r2SCAN predicts that Ga₃VTi₄ (I4/mcm) (remark: doubtful) has a net magnetic moment of 2.02 μB/formula unit.

r2SCAN gives AgHf₂O₆B (Pbca) a net magnetic moment of 0.00 μB/formula unit.

OFR2 predicts that NaBVO₄ (I-4) (remark: another spin order may be lower) has a net moment per formula unit of 1.00 μB.

r2SCAN predicts that NiErSi₃ (Cmmm) (remark: 4f moments left out) has a net magnetic moment of 0.00 μB/formula unit.

r2SCAN gives Hf2AlC (Cmcm) a total spin moment of 0.00 μB per formula unit.

r2SCAN gives Mg2Ga2O5 (Pbam) a total spin moment of 0.00 μB/formula unit.

r2SCAN predicts that MoW₇ (Im-3m) has a magnetic moment of 0.00 μB/formula unit.

r2SCAN predicts that GaPt₄Ir₂Th₂ (P-1) has a magnetic moment of 0.00 μB per formula unit.

optPBE-vdW predicts that LaCrCl2F4 (I4/mmm) (remark: another spin order may be lower) has a magnetic moment per formula unit of 3.00 μB.

r2SCAN gives Na₂Si₂O₅ (P2/c) a total spin moment of 0.00 μB per formula unit.

HSE06 predicts that NbTiYCsO₆F (P2₁) has a total spin moment of 0.00 μB per formula unit.

OFR2 gives Ni₄PtSr (P-6m2) (remark: another spin order may be lower) a magnetic moment of 2.17 μB per formula unit.

vdW-DF-cx predicts that SnSe (P-3m1) has a magnetic moment per formula unit of 0.00 μB.

r2SCAN gives Al₆Cu₆Mg (Immm) a total spin moment per formula unit of 0.00 μB.

r2SCAN+rVV10 gives KThPa2O3N3 (C2/m) a total magnetic moment of 0.00 μB per formula unit.

HSE06 gives inverse spinel Ga₂FeO₄ (Imma) a total magnetic moment of 0.00 μB/formula unit.